Q: What does PET-OMat-S (machine-learned potential) give for ScPb2TaO6 (space group Amm2, no. 38)?
A: The conventional cell volume is 284.4 Å³ and the number of atoms in the cell is 20.

Q: What does PET-OMat-S (machine-learned potential) give for ZrCo5 (space group F-43m, no. 216)?
A: The conventional cell volume is 305.6 Å³ and the number of formula units Z is 4.